Co3Zn5 [P4/mmm] by r2SCAN+DMFT at 600 K with a fixed double counting => resistivity's change with a tenth of the assumed scattering rate 67 %
TaFe2Ru9Ga2Al4 [C2/m], double counting: fixed, bands: r2scan, kelvin: 600 by r2SCAN+DMFT at 600 K with a fixed double counting => resistivity's change with a tenth of the assumed scattering rate 39 %, paramagnet's electronic thermal conductivity at 600 K by DMFT 8.5 W/(m K)
CrPd2 [Immm], j: 0.2, double counting: fixed, bands: r2scan, kelvin: 600 by r2SCAN+DMFT at 600 K with J = 0.2 eV and a fixed double counting => resistivity's change with a tenth of the assumed scattering rate 83 %
epsilon-Fe5Al8 by r2SCAN+DMFT at 600 K with a fixed double counting => resistivity's change with a tenth of the assumed scattering rate 6 %, paramagnet's electronic thermal conductivity at 600 K by DMFT 7.1 W/(m K)